Calculated properties

[PET-OMat-S (machine-learned potential)] beta-NaS: volume of the unit cell = 180.8 Å³, number of atoms in the cell = 8
[DFT (r2SCAN)] HgCu₂GeSe₂Te₂ in C2, monoclinic: volume of the unit cell = 830.0 Å³, number of formula units Z = 4
[r²SCAN+rVV10] C₁₁H₆Fe₃N₂O₈S₂ in P1̄, triclinic: unit cell volume (Z = 2) = 833.3 Å³
[r²SCAN+D4] SiCCl₃F₃ in C2/m, monoclinic: volume of the unit cell (32 atoms) = 665.0 Å³
[DFT (r2SCAN)] Zn₂NaRbAs₂ in P4mm, tetragonal: volume of the unit cell (6 atoms) = 147.8 Å³
[r²SCAN+rVV10] MgLiFrTe₂ in I4̄m2, tetragonal: volume of the conventional unit cell (10 atoms) = 339.1 Å³
[DFT (r2SCAN)] ZrGeO3 in P21/c: volume of the conventional unit cell (Z = 4) = 280.2 Å³
[hybrid DFT (HSE06)] NaC in Immm: unit cell volume (Z = 4) = 142.2 Å³
[PET-OMat-S (machine-learned potential)] Pt₂Pd₄Ge₃ in Amm2, orthorhombic: cell volume V = 282.0 Å³, number of formula units Z = 2
[DFT (PBEsol)] Ir₃CoNb₄ in Pm, monoclinic: cell volume (8 atoms) = 123.1 Å³, volume per atom = 15.39 Å³
[HSE03] AlV₃ in P4/mmm, tetragonal: cell volume = 54.44 Å³, number of formula units Z = 1
[DFT (PBE)] PtCo in P6₃/mmc, hexagonal: cell volume (4 atoms) = 54.60 Å³
[DFT (r2SCAN)] Ir₂TiZrSr in I4̄m2, tetragonal: cell volume V = 216.8 Å³, number of atoms in the cell = 10
[DFT (r2SCAN)] Fe₈MnY₃ in R3m, rhombohedral: unit-cell volume (hexagonal axes) = 567.7 Å³, number of atoms in the cell = 36, volume per atom = 15.77 Å³
[DFT (PBEsol)] Cu2HgSnSeS2Te in Cm: unit cell volume (Z = 2) = 378.4 Å³
[r²SCAN+rVV10] MgHg2Cd2Se5 in I-4m2: volume of the unit cell (20 atoms) = 562.8 Å³